Simulation summary

* AsRhZr (F-43m): r2SCAN shifted to the HSE06 gap direct absorption at 589 nm 6.2 per μm, efficiency of an ideal solar cell 0.5 μm thick by direct absorption 19.4 %
* Br4Ge19P4 (P-43n): r2SCAN shifted to the HSE06 gap direct absorption at 589 nm 0.00 per μm, efficiency of an ideal solar cell 0.5 μm thick by direct absorption 14.2 %